compound	symmetry	case	functional	remark	result
beta-SnSe	Cmcm	electrons	r2SCAN + spin-orbit coupling	The undoped crystal's own electrons and holes change the coefficient by 10 μV/K or more up to 10¹⁹ per cm³ at 600 K and up to 10¹⁹ at 900 K, and the second set's often at heavier doping and lower temperature too. Those values, of which some even have their sign reversed, hang on the gap, and on giving electrons and holes the same relaxation time. r2SCAN usually makes a gap too narrow. HSE06 gives these bands a gap of 0.45 eV	S (600 K, doping 1e+18 cm⁻³) -105 uV/K; S (600 K, doping 1e+19 cm⁻³) -266 uV/K; S (600 K, doping 1e+20 cm⁻³) -113 uV/K
rhombohedral F6PdSr	No. 148	conduction-band electrons	r2SCAN + spin-orbit coupling	The electrons are so heavy that they may hop rather than move in bands, which the calculation assumes	S (600 K, doping 1e+18 cm⁻³) -842 uV/K; S (600 K, doping 1e+19 cm⁻³) -643 uV/K; S (600 K, doping 1e+20 cm⁻³) -445 uV/K; S (600 K, doping 1e+21 cm⁻³) -246 uV/K
monoclinic GePtS2Se	No. 12	hole carriers	HSE06 + spin-orbit coupling	-	S (600 K, doping 1e+18 cm⁻³) 567 uV/K; S (600 K, doping 1e+19 cm⁻³) 370 uV/K; S (600 K, doping 1e+20 cm⁻³) 183 uV/K; S (600 K, doping 1e+21 cm⁻³) 56 uV/K
triclinic BiO4Pd2	No. 2	conduction-band electrons	HSE06 + spin-orbit coupling	-	S (600 K, doping 1e+18 cm⁻³) 70 uV/K; S (600 K, doping 1e+19 cm⁻³) -352 uV/K; S (600 K, doping 1e+20 cm⁻³) -305 uV/K; S (600 K, doping 1e+21 cm⁻³) -127 uV/K
monoclinic As4CaIn2Sr2	No. 12	hole carriers	HSE06 + spin-orbit coupling	-	S (600 K, doping 1e+18 cm⁻³) 573 uV/K; S (600 K, doping 1e+19 cm⁻³) 381 uV/K; S (600 K, doping 1e+20 cm⁻³) 192 uV/K; S (600 K, doping 1e+21 cm⁻³) 70 uV/K
tetragonal AgInS4Zn2	No. 121	hole carriers	HSE06 + spin-orbit coupling	-	S (600 K, doping 1e+18 cm⁻³) 684 uV/K; S (600 K, doping 1e+19 cm⁻³) 486 uV/K; S (600 K, doping 1e+20 cm⁻³) 295 uV/K; S (600 K, doping 1e+21 cm⁻³) 138 uV/K
La5Pb3P	P63/mcm	holes	r2SCAN + spin-orbit coupling	The undoped crystal's own electrons and holes change the coefficient by 10 μV/K or more up to 10²⁰ per cm³ at 300 K, up to 10²¹ at 600 K and up to 10²¹ at 900 K, and the second set's often at heavier doping and lower temperature too. Those values, of which some even have their sign reversed, hang on the gap, and on giving electrons and holes the same relaxation time. r2SCAN can close a real gap. HSE06 gives these bands no gap	S (600 K, doping 1e+18 cm⁻³) -31 uV/K; S (600 K, doping 1e+19 cm⁻³) -29 uV/K; S (600 K, doping 1e+20 cm⁻³) -8 uV/K; S (600 K, doping 1e+21 cm⁻³) 55 uV/K
rhombohedral BaC2N2O2	No. 167	conduction-band electrons	r2SCAN + spin-orbit coupling	-	S (600 K, doping 1e+18 cm⁻³) -738 uV/K; S (600 K, doping 1e+19 cm⁻³) -540 uV/K; S (600 K, doping 1e+20 cm⁻³) -342 uV/K; S (600 K, doping 1e+21 cm⁻³) -154 uV/K